* Bi$_2$MgTiO$_6$ (bismuth magnesium titanate) in R3, No. 146: r2SCAN meta-GGA main Raman peak position 164 cm-1, percentage share of the strongest Raman line in the spectrum's area 20, scattering efficiency of the strongest Raman line 670 ×10⁻⁹ per cm per sr, total Raman scattering efficiency 3400 ×10⁻⁹ per cm per sr, ⟨ε$_∞$⟩ 5.77
* intermetallic La$_5$Rh$_2$Au$_5$ in C2/m, No. 12: r2SCAN meta-GGA lightness (L*) 77, CIELAB a* -1, color parameter b* 3, CIELAB chroma 3
* Ru2GeP in P21/c: r2SCAN meta-GGA real part of the relative permittivity at 633 nm 15, imaginary part of the dielectric function at 633 nm 14
* inverse spinel magnesium gallate in P4$_1$22, No. 91, hydrogen interstitial, in the growth that favours it most: r2SCAN with HSE06 band edges ΔE$_f$(q = +1) with the Fermi energy at the VBM -1.58 eV, ΔE$_f$(q = -1) with the Fermi energy at the VBM 6.96 eV
* Y$_6$Si$_2$AsSe$_3$ in C2/m, No. 12: r2SCAN meta-GGA ħω_p (intraband, unscreened) 3.25 eV, lowest of the three principal unscreened plasma energies 3.08 eV, energy of the lowest-lying plasmon 0.83 eV, transparency window width above the plasmon energy 0.00 eV, solar energy absorption of an opaque layer 63 %, visible light transmittance of a 10 nm film 45 %
* ullmannite-type BiIrTe: HSE06 with spin–orbit coupling intrinsic Seebeck coefficient at 600 K 299 μV/K, intrinsic Seebeck coefficient at 900 K 150 μV/K
* chalcopyrite magnesium silicon phosphide in I$\bar{4}$2d, No. 122, valence-band holes: HSE06 with spin–orbit coupling thermoelectric power at 300 K and a carrier density of 1e+18 cm⁻³ 416 μV/K, thermoelectric power at 300 K and a carrier density of 1e+19 cm⁻³ 236 μV/K, thermoelectric power at 300 K and a carrier density of 1e+20 cm⁻³ 145 μV/K, thermoelectric power at 300 K and a carrier density of 1e+21 cm⁻³ 96 μV/K
* MgMn5O8 in I-4m2: r2SCAN+U net magnetic moment μ 0.36 Bohr magnetons per atom
* cadmium beryllium sulfide (Cd$_3$BeS$_4$) in I$\bar{4}$2m, No. 121: r2SCAN meta-GGA root mean square atomic displacement (Cd, ∥ c, 298 K) 0.119 Å, u$_{rms}$,⊥c(Cd, 298 K) 0.118 Å, root mean square atomic displacement (Be, ∥ c, 298 K) 0.104 Å, u$_{rms}$,⊥c(Be, 298 K) 0.105 Å, root mean square atomic displacement (S, ∥ c, 298 K) 0.101 Å, u$_{rms}$,⊥c(S, 298 K) 0.100 Å
* SrZnO$_2$ (strontium zinc oxide) in R$\bar{3}$m, No. 166, at 300 K: r2SCAN meta-GGA cutoff frequency for 50% of the phonon heat transport in 100 nm grains 68 cm-1, cutoff frequency for 90% of the phonon heat transport in 100 nm grains 156 cm-1
* lithium radium americium oxide (LiRa$_2$AmO$_6$) in Fm$\bar{3}$m, No. 225: HSE06 hybrid DFT calculated smallest direct band-gap energy E$_g$,dir 2.14 eV
* NH$_4$Fe(SO$_4$)$_2$ in R3, No. 146: HSE06 hybrid DFT calculated smallest direct band-gap energy E$_g$,dir 3.74 eV